K5BaZrAs4 in Cc | r2SCAN+rVV10 | net magnetic moment: 1.0 μB per formula unit
Ba1 F1 Rh1 Sn1 in #129 | DFT (r2SCAN) | total spin moment per formula unit: 0.00 μB
Ba1 Ga4 O7 in #62 | DFT (r2SCAN) | net magnetic moment: 0.00 μB per formula unit
Na2S in P3m1 | DFT (r2SCAN) | net moment per formula unit: 0.00 μB
B4 Sc1 W2 in #71 | DFT (r2SCAN) | total spin moment per formula unit: 0.00 μB
Ag1 Na4 O6 W1 in #12 | DFT (r2SCAN) | magnetic moment: 0.00 μB per formula unit
IrSbS in Pca21 | rev-vdW-DF2 | total spin moment per formula unit: 0.00 μB
Co1 Fe1 Ni5 Pt1 in #71 | HISS (remark: doubtful: the cell isn't fully relaxed; another spin order may be lower) | net magnetic moment: 9.96 μB per formula unit
Cu1 Dy1 Pb1 in #216 | DFT-LDA (remark: another spin order may be lower) | net magnetic moment: 4.87 μB per formula unit
O10 Sn1 Ti4 in #2 | DFT (r2SCAN) | total spin moment: 0.00 μB per formula unit
Mn1 Se4 Y2 in #227 | hybrid DFT (HSE06) (remark: other calculations of this phase find no net moment) | magnetic moment: 5.00 μB/formula unit
Co1 Mg1 Sc2 in #123 | hybrid DFT (HSE06) | magnetic moment: 1.02 μB per formula unit